Calculated properties

compound, space group, method, result
CaYBiS₄, "P2/m, monoclinic", r²SCAN+rVV10, unit cell volume 177.7 Å³; number of formula units Z 1; volume per atom 25.38 Å³
InAlSbAs, "P3m1, trigonal", SCAN, cell volume 114.7 Å³; number of formula units Z 1; volume per atom 28.68 Å³
Sc₂YN₃, "Immm, orthorhombic", LDA, volume of the unit cell 143.2 Å³; number of formula units Z 2
HgCd₂Te₃, "Imm2, orthorhombic", r2SCAN, conventional cell volume (12 atoms) 424.9 Å³
SnGeO4, I41md, HSE06, unit cell volume 255.8 Å³; number of formula units Z 4
MgZr2Tl, Fm-3m, r2SCAN, volume of the unit cell (Z = 4) 353.8 Å³
Cu2AsTeSe2, Cmc21, r2SCAN, unit cell volume (24 atoms) 577.7 Å³
cubic cadmium fluoride, -, PBEsol, unit cell volume (Z = 4) 156.9 Å³; volume per atom 13.07 Å³
ScPtNiSn, "F-43m, cubic", WC, conventional cell volume 260.0 Å³; number of atoms in the cell 16; volume per atom 16.25 Å³
AgTlO2, R-3m, r2SCAN, unit cell volume (hexagonal axes) 195.8 Å³; number of formula units Z 3; volume per atom 16.32 Å³
Ba₃Sn₃N₄, "P2₁/c, monoclinic", r2SCAN, conventional cell volume (Z = 4) 1029 Å³
4H-Ag, P63/mmc, MACE-MPA-0 (machine-learned potential), volume of the unit cell 72.10 Å³; number of atoms in the cell 4; volume per atom 18.02 Å³
Ni2CuIn, P4/mmm, r2SCAN, cell volume 51.63 Å³; number of formula units Z 1; volume per atom 12.91 Å³
LaPt₂Be₂, "Fddd, orthorhombic", r2SCAN, cell volume (40 atoms) 690.8 Å³
InBP₂, "P-4m2, tetragonal", PBE, unit cell volume 72.28 Å³; number of atoms in the cell 4
Zr₂NbMoN₄, "Pmm2, orthorhombic", MS-PBEl, volume of the conventional unit cell 89.24 Å³; number of atoms in the cell 8; volume per atom 11.15 Å³